First-principles data

[Boltzmann equation in r2SCAN] monoclinic Cu2GeS3 (space group Cc): highest-to-lowest directional ratio of lattice thermal conductivity κl at 300 K obtained by solving the BTE with r2SCAN force constants = 1.12, smallest eigenvalue of the κL tensor at 300 K (r2SCAN-BTE) = 5.69 W/(m K), average phonon linewidth-to-frequency ratio at 300 K from the Boltzmann transport equation with r2SCAN = 3.46 %, average lattice thermal conductivity at 300 K from the Boltzmann transport equation with r2SCAN = 6.01 W/(m K); vs lab value: thermal conductivity = 1.2 W/(m K) (polycrystal, 298 K)
[Boltzmann equation in r2SCAN] Ca2 Mn1 O6 Ti1 (space group P21/c) (remark: without scattering by spins): highest-to-lowest directional ratio of lattice thermal conductivity κl at 300 K obtained by solving the BTE with r2SCAN force constants = 1.11, smallest eigenvalue of the κL tensor at 300 K (r2SCAN-BTE) = 6.61 W/(m K), isotropic average of the lattice thermal conductivity at 300 K at the r2SCAN level = 6.87 W/(m K)